DFT results

* Sr3AcMn2O8 (Amm2, orthorhombic), calculated at 600 K: r²SCAN+U wavenumber below which vibrational modes carry 50% of the heat current 66 1/cm, wavenumber below which vibrational modes carry 90% of the heat current 420 1/cm
* Ba3Fe2TeO9 (P63mc), at 600 K: r²SCAN+U wavenumber below which vibrational modes carry 50% of the heat current 56 1/cm, wavenumber below which vibrational modes carry 90% of the heat current 209 1/cm
* Hg2Mo2O7 (P-1, triclinic), calculated at 600 K: r2SCAN meta-GGA wavenumber below which vibrational modes carry 50% of the heat current 50 1/cm, wavenumber below which vibrational modes carry 90% of the heat current 697 1/cm
* CuMg2(AsO4)2 (P-1, triclinic), calculated at 300 K: r2SCAN meta-GGA wavenumber below which vibrational modes carry 50% of the heat current 71 1/cm, wavenumber below which vibrational modes carry 90% of the heat current 188 1/cm
* AgScCr2O8 (I-4m2, tetragonal), calculated at 300 K: r2SCAN meta-GGA wavenumber below which vibrational modes carry 50% of the heat current 63 1/cm, wavenumber below which vibrational modes carry 90% of the heat current 227 1/cm
* MgV4O10 (P-1, triclinic), calculated at 300 K: r²SCAN+U wavenumber below which vibrational modes carry 50% of the heat current 70 1/cm, wavenumber below which vibrational modes carry 90% of the heat current 177 1/cm
* SrZnO2 (P3_121, trigonal), calculated at 300 K: r2SCAN meta-GGA wavenumber below which vibrational modes carry 50% of the heat current 75 1/cm, wavenumber below which vibrational modes carry 90% of the heat current 168 1/cm
* PtSnSe4 (C2/m, monoclinic), calculated at 600 K: r²SCAN+rVV10 wavenumber below which vibrational modes carry 50% of the heat current 53 1/cm, wavenumber below which vibrational modes carry 90% of the heat current 106 1/cm
* α-Li7VN4, calculated at 600 K: r2SCAN meta-GGA wavenumber below which vibrational modes carry 50% of the heat current 135 1/cm, wavenumber below which vibrational modes carry 90% of the heat current 458 1/cm
* Mg4GeSi (P4/mmm), at 600 K: r2SCAN meta-GGA wavenumber below which vibrational modes carry 50% of the heat current 90 1/cm, wavenumber below which vibrational modes carry 90% of the heat current 219 1/cm
* BaYAgO3 (P2_1/m, monoclinic), calculated at 300 K: r2SCAN meta-GGA wavenumber below which vibrational modes carry 50% of the heat current 38 1/cm, wavenumber below which vibrational modes carry 90% of the heat current 169 1/cm
* TiSn2O6 (P42/mnm), at 300 K: r2SCAN meta-GGA wavenumber below which vibrational modes carry 50% of the heat current 81 1/cm, wavenumber below which vibrational modes carry 90% of the heat current 215 1/cm
* BaNd2ZnO5 (I4/mcm, tetragonal), calculated at 600 K: r2SCAN meta-GGA wavenumber below which vibrational modes carry 50% of the heat current 55 1/cm, wavenumber below which vibrational modes carry 90% of the heat current 235 1/cm
* Ba2NdAlO5 (P21), at 300 K: r2SCAN meta-GGA wavenumber below which vibrational modes carry 50% of the heat current 69 1/cm, wavenumber below which vibrational modes carry 90% of the heat current 437 1/cm
* CoMnSc2O6 (P2_1/c, monoclinic), calculated at 600 K: r²SCAN+U wavenumber below which vibrational modes carry 50% of the heat current 80 1/cm, wavenumber below which vibrational modes carry 90% of the heat current 373 1/cm
* Ba3SrSi2 (Pmc2_1, orthorhombic), calculated at 600 K: r2SCAN meta-GGA wavenumber below which vibrational modes carry 50% of the heat current 26 1/cm, wavenumber below which vibrational modes carry 90% of the heat current 82 1/cm
* SrAl2P2 (P6_3/mmc, hexagonal), calculated at 300 K: r2SCAN meta-GGA wavenumber below which vibrational modes carry 50% of the heat current 75 1/cm, wavenumber below which vibrational modes carry 90% of the heat current 199 1/cm
* α-Co2P2O7 (P21/c), at 300 K: r²SCAN+U wavenumber below which vibrational modes carry 50% of the heat current 59 1/cm, wavenumber below which vibrational modes carry 90% of the heat current 173 1/cm
* Ga4TeSe3 (P63mc), at 600 K: r²SCAN+rVV10 wavenumber below which vibrational modes carry 50% of the heat current 52 1/cm, wavenumber below which vibrational modes carry 90% of the heat current 90 1/cm
* AgSc5Se8 (F-43m, cubic), calculated at 300 K: r²SCAN+rVV10 wavenumber below which vibrational modes carry 50% of the heat current 28 1/cm, wavenumber below which vibrational modes carry 90% of the heat current 105 1/cm
* NaNbO2 (P6_3/mmc, hexagonal), calculated at 600 K: r2SCAN meta-GGA wavenumber below which vibrational modes carry 50% of the heat current 153 1/cm, wavenumber below which vibrational modes carry 90% of the heat current 289 1/cm
* Zn2Ti3O8 (P4_332, cubic), calculated at 600 K: r2SCAN meta-GGA wavenumber below which vibrational modes carry 50% of the heat current 44 1/cm, wavenumber below which vibrational modes carry 90% of the heat current 86 1/cm
* Ca3Mn2Ge3O12 (I4_1/a, tetragonal), calculated at 300 K: r²SCAN+U wavenumber below which vibrational modes carry 50% of the heat current 51 1/cm, wavenumber below which vibrational modes carry 90% of the heat current 179 1/cm
* monoclinic double perovskite Lu2NiMnO6, calculated at 300 K: r²SCAN+U wavenumber below which vibrational modes carry 50% of the heat current 56 1/cm, wavenumber below which vibrational modes carry 90% of the heat current 207 1/cm
* CdAs2 (P4_12_12, tetragonal), calculated at 300 K: r²SCAN+rVV10 wavenumber below which vibrational modes carry 50% of the heat current 26 1/cm, wavenumber below which vibrational modes carry 90% of the heat current 78 1/cm
* Mn2Ga2S5 (P-3m1, trigonal), calculated at 300 K: r²SCAN+rVV10 wavenumber below which vibrational modes carry 50% of the heat current 52 1/cm, wavenumber below which vibrational modes carry 90% of the heat current 123 1/cm
* L10 VPt, calculated at 300 K: r2SCAN meta-GGA wavenumber below which vibrational modes carry 50% of the heat current 103 1/cm, wavenumber below which vibrational modes carry 90% of the heat current 189 1/cm
* Sr4N2HBr (R-3m), at 300 K: r2SCAN meta-GGA wavenumber below which vibrational modes carry 50% of the heat current 67 1/cm, wavenumber below which vibrational modes carry 90% of the heat current 136 1/cm
* Sr6GeO8 (Fm-3m, cubic), calculated at 300 K: r2SCAN meta-GGA wavenumber below which vibrational modes carry 50% of the heat current 52 1/cm, wavenumber below which vibrational modes carry 90% of the heat current 159 1/cm
* Fe2ZrO5 (Cmcm, orthorhombic), calculated at 300 K: r²SCAN+U wavenumber below which vibrational modes carry 50% of the heat current 58 1/cm, wavenumber below which vibrational modes carry 90% of the heat current 226 1/cm
* Ti(TeO3)2 (P2_1/c, monoclinic), calculated at 300 K: r2SCAN meta-GGA wavenumber below which vibrational modes carry 50% of the heat current 48 1/cm, wavenumber below which vibrational modes carry 90% of the heat current 295 1/cm
* Na2HPO4 (P2_1/c, monoclinic), calculated at 300 K: r2SCAN meta-GGA wavenumber below which vibrational modes carry 50% of the heat current 67 1/cm, wavenumber below which vibrational modes carry 90% of the heat current 243 1/cm